Simulation summary

crystal  space group  functional  cell volume [Å³]  number of atoms in the cell
NiO4VZn  Imma  r2SCAN+U  290.6  28
AlC2Ta3 MAX phase  -  SevenNet-l3i5 (machine-learned potential)  161.2  12